Simulation summary

| compound | symmetry | case | method | result |
|---|---|---|---|---|
| O4Sr2Zr | Pbam | Li_Sr | DD-RSH-CAM | ε(0/+) − E_v 1.32 eV; E_c − ε(0/+) 5.23 eV; ε(-/0) − E_v 2.04 eV; E_c − ε(-/0) 4.51 eV |
| Ba8As5H | I-4 | - | r2SCAN+rVV10 | effective hole mass parallel to the ab plane 1.3 m_0; m_h* along c 1.6 m_0 |
| Bi2Cu2O5 | Ibam | - | r2SCAN+rVV10 | net magnetic moment μ 0.00 Bohr magnetons per atom |
| Cs9Fe2O8 | C2/c | - | r2SCAN+U | calculated bandgap 0.00 eV |